DFT results

WTaNaKO6 (#160) / DFT-PBEsol / average volume per atom: 12.1 A^3/atom
In2Ga4PSb5 (#156) / MACE-MPA-0 (machine-learned potential) / average volume per atom: 30.3 A^3/atom